DFT results

r2SCAN run on Ca2Zn in I4/mcm (remark: metallic, and in good metals electrons carry most of the heat) finished: K/G = 2.05, vl = 4.21 km/s, transverse acoustic velocity = 2.29 km/s, mean sound velocity vm = 2.55 km/s, TD = 242 K, minimum lattice thermal conductivity κ_min = 0.50 W/mK
r2SCAN run on LaPtAu in C2/m finished: La-site Vzz = 5.72 ×10²¹ V/m², magnitude of e²qQ/h at the La site = 28.5 MHz, frequency of the uppermost La NQR line = 6.02 MHz
r2SCAN run on Hf2Ta4Ge3C3 in C2/c finished: density of states at the Fermi level with spin-orbit coupling = 0.44 per eV per atom
r2SCAN run on ordered Hf0.25Ti0.75N in Cmmm finished: ρ(300 K) = 23.0 micro-ohm cm